Simulation summary

Task: estimate the r²SCAN+rVV10 result for Y4PTe2S (space group P2/m).
Answer: N(E_F) including spin-orbit coupling 0.36 per eV per atom

Task: estimate the r²SCAN result for Pb2ZrTiO6 (space group P4mm).
Answer: mean atoms-in-molecules (AIM) basin volume for Pb 20.4 Å3, mean atoms-in-molecules (AIM) basin volume for Zr 10.3 Å3, mean atoms-in-molecules (AIM) basin volume for Ti 7.1 Å3 and mean atoms-in-molecules (AIM) basin volume for O 13.1 Å3

Task: estimate the r²SCAN result for OsTaSb (space group F4̄3m).
Answer: mean atoms-in-molecules (AIM) basin volume for Ta 15.3 Å3, mean atoms-in-molecules (AIM) basin volume for Os 22.7 Å3 and mean atoms-in-molecules (AIM) basin volume for Sb 21.3 Å3

Q: What does r²SCAN+U give for FeHP2O7 (space group P21/c)?
A: The E_above_hull is 6 meV per atom and the ρ is 3.08 g/cm³.

Q: What does r²SCAN+U give for PuUCsO₆ (space group Imma)?
A: The width of the fully spin-polarized energy window below the VBM is 0.62 eV and the opposite-spin conduction band edge above the CBM is 0.56 eV.

Task: estimate the r²SCAN shifted to the HSE06 gap result for rhombohedral USrO₄.
Answer: long-wavelength index of refraction 2.26, high-frequency dielectric constant ε_∞ 5.09, optical constant n at 589 nm 2.37, zero-frequency electronic birefringence Δn(0) 0.067, birefringence Δn at 589 nm 0.139 and Abbe value 14

Q: What does r²SCAN give for V₃Sc₂Ge₄ (space group P2₁/c)?
A: The largest on-site spin moment (sphere-integrated) is 1.38 Bohr magnetons and the energy by which the best altermagnetic configuration is favored over the best non-altermagnetic one is -33 meV per magnetic atom.

Task: estimate the B3LYP result for Y₂MgGeN₄ (space group I4̄2m).
Answer: calculated band-gap energy 2.8 eV

Q: What does r²SCAN give for the C_N defect (site 2 of 4) in Zr₂Hf₅N₇ (space group I4/mmm) (7.14% C doping)?
A: The lattice constant a is 3.217 Å, the length of lattice vector c is 31.89 Å, the average distance from the impurity site to the 6 nearest atoms is 2.266 Å and the atomic volume change ΔΩ/Ω_0 is 0.573 %.

Q: What does r²SCAN shifted to the HSE06 gap give for Li2MgNpSe4 (space group P2/m)?
A: The long-wavelength index of refraction is 2.53, the high-frequency dielectric constant ε_∞ is 6.39, the optical constant n at 589 nm is 2.86, the zero-frequency electronic birefringence Δn(0) is 0.175, the birefringence Δn at 589 nm is 0.254 and the photon energy hν at the 1 per micron onset of direct absorption is 2.19 eV.

Q: What does r²SCAN give for ZnCu₃Ca₂Si₄ (space group P4̄m2)?
A: The elastic constant C11 is 157 GPa, the elastic constant C12 is 37.6 GPa, the elastic constant C13 is 77.9 GPa, the elastic constant C33 is 151 GPa, the elastic constant C44 is 54.7 GPa and the elastic constant C66 is 51.9 GPa.

Task: estimate the r²SCAN with HSE06 band edges result for S on As's site in Al5As3S3 (space group Pmm2) (site 1c at 0.5 0 0.26, in the growth that favours it most).
Answer: E_f(q = +1, E_F = E_VBM) -0.85 eV, E_f(q = 0, E_F = E_VBM) 1.38 eV and E_f(q = -1, E_F = E_VBM) 3.64 eV